First-principles data

When orthorhombic HfMoGe2 [No. 44] is calculated with HSE06 hybrid DFT, the lowest optical phonon frequency at Γ (imaginary shown as negative) is 79.58 cm⁻¹.
When monoclinic PdAu8In2 [No. 12] is calculated with r2SCAN meta-GGA, the Fermi-level density of states g(E_F) in the presence of SOC is 0.31 per eV per atom.